* Zn5Cu4Sr2 (C2/m, no. 12): r2SCAN meta-GGA energy above hull 92 meV/atom, cohesive energy 2.52 eV/atom, states at Fermi level 0.40 per eV per atom, unenhanced Sommerfeld coefficient 10.3 mJ/(mol K²), density 6.01 g/cm³
* Zn8Au3Cu (Fmmm, no. 69): r2SCAN meta-GGA energy above hull 51 meV/atom, cohesive energy 2.29 eV/atom, states at Fermi level 0.31 per eV per atom, unenhanced Sommerfeld coefficient 8.9 mJ/(mol K²), density 10.16 g/cm³, formation energy with spin-orbit coupling -0.138 eV/atom
* CuAg2Co2 (C2/m, no. 12), (001) surface, slab thickness = 5.5 Å: PBEsol+DMFT electronic heat capacity coefficient γ 133.85 mJ/(mol K²)
* CuLa4LiO8 (Cmmm, no. 65): r2SCAN meta-GGA isochoric heat capacity (50 K) 60 J/(mol K), isochoric heat capacity (100 K) 146 J/(mol K), isochoric heat capacity (200 K) 244 J/(mol K), isochoric heat capacity (298 K) 288 J/(mol K), isochoric heat capacity (600 K) 330 J/(mol K), isochoric heat capacity (1000 K) 343 J/(mol K)
* AlGa4Fe (I4/mcm, no. 140): PBEsol+DMFT electronic heat capacity coefficient γ 14.892 mJ/(mol K²)
* RuHfP (Pnma, no. 62): r2SCAN meta-GGA energy above hull 0.0 meV/atom, cohesive energy 6.51 eV/atom, states at Fermi level 0.59 per eV per atom, unenhanced Sommerfeld coefficient 4.20 mJ/(mol K²), density 11.52 g/cm³, formation energy with spin-orbit coupling -1.158 eV/atom
* Mn2CoPt (P4/mmm): r2SCAN meta-GGA energy above hull 48 meV/atom, cohesive energy 4.64 eV/atom, states at Fermi level 0.44 per eV per atom, unenhanced Sommerfeld coefficient 4.12 mJ/(mol K²), density 11.36 g/cm³, formation energy with spin-orbit coupling -0.418 eV/atom
* GaNi2O4 (Fd-3m, no. 227): r2SCAN meta-GGA energy above hull 15 meV/atom, cohesive energy 4.84 eV/atom, states at Fermi level 0.45 per eV per atom, unenhanced Sommerfeld coefficient 7.49 mJ/(mol K²), density 6.07 g/cm³
* NbRuCoTi (F-43m): PBEsol+DMFT (remark: not the ground state) electronic heat capacity coefficient γ 32.756 mJ/(mol K²)
* LaPtGe (I41md): r2SCAN meta-GGA heat capacity at constant pressure at 300 K 75.0 J/(mol K), specific heat at 300 K 0.184 J/(g K), electrons part of heat capacity 1.2 J/(mol K)
* SnGaZnSb3 (Imm2, no. 44): r2SCAN+rVV10 energy above hull 32 meV/atom, cohesive energy 2.85 eV/atom, states at Fermi level 0.003 per eV per atom, unenhanced Sommerfeld coefficient 0.042 mJ/(mol K²), density 5.66 g/cm³, formation energy with spin-orbit coupling -0.092 eV/atom
* IrMgSc2 (P4/mmm, no. 123): r2SCAN meta-GGA energy above hull 51 meV/atom, cohesive energy 4.82 eV/atom, states at Fermi level 0.64 per eV per atom, unenhanced Sommerfeld coefficient 6.08 mJ/(mol K²), density 6.39 g/cm³, formation energy with spin-orbit coupling -0.588 eV/atom
* In2Co3Ge2 (C2/m, no. 12): r2SCAN meta-GGA energy above hull 140 meV/atom, cohesive energy 3.74 eV/atom, states at Fermi level 0.42 per eV per atom, unenhanced Sommerfeld coefficient 7.00 mJ/(mol K²), density 8.22 g/cm³
* Cr3MnTl3Se8 (R-3m, no. 166): r2SCAN meta-GGA energy above hull 4 meV/atom, cohesive energy 3.39 eV/atom, states at Fermi level 0.14 per eV per atom, unenhanced Sommerfeld coefficient 5.1 mJ/(mol K²), density 6.57 g/cm³, formation energy with spin-orbit coupling -0.687 eV/atom
* YSc3Cu8 (P3m1): r2SCAN meta-GGA energy above hull 30 meV/atom, cohesive energy 4.16 eV/atom, states at Fermi level 0.67 per eV per atom, unenhanced Sommerfeld coefficient 19.0 mJ/(mol K²), density 6.65 g/cm³
* Mn3Rh2Pt (P-3m1): r2SCAN meta-GGA energy above hull 9 meV/atom, cohesive energy 4.91 eV/atom, states at Fermi level 0.29 per eV per atom, unenhanced Sommerfeld coefficient 4.08 mJ/(mol K²), density 10.92 g/cm³, formation energy with spin-orbit coupling -0.527 eV/atom